Calculated properties

hcp Ti was studied in r²SCAN, where its shear elastic modulus equals 54 GPa and its Young's modulus E equals 139 GPa. Measurements on Ti (P63/mmc) find a shear modulus of 45.6 GPa (α) and a Young's modulus of 116 GPa (α, hcp, annealed).
Ag2PbO2 [C2/c] was studied in r²SCAN, where its elastic tensor component C46 equals -2.2 GPa.
Within PBEsol+SOC, La2FeSn [R3m] (remark: not the ground state) is found to have a net spin moment of 0.4 μB/atom.
Within DFT-LDA, MgPd2Cd [Fm-3m] (in the unit cell of MgPd2Cu) is found to have a theoretical bandgap energy of 0.0 eV.
FeRh2In [P4/mmm] was studied in r²SCAN, where its frequency of the lowest Γ-point optical mode (negative values denote imaginary frequencies) equals 133.2 cm^-1.
Within r²SCAN, a dilute Cu solute in V2IrB2 [Pnnm] (remark: it replaces Ir; with a chemical potential of -0.35 eV for the replaced atom) is found to have a dissolution energy from the elemental solute of 0.62 eV.
Within GGA-PBEsol, Be3HgS3Se [P3m1] is found to have a frequency of the lowest Γ-point optical mode (negative values denote imaginary frequencies) of 38.99 cm^-1.
AuP [Imma] was studied in r2SCAN+rVV10, where its theoretical Eg^dir equals 0.56 eV.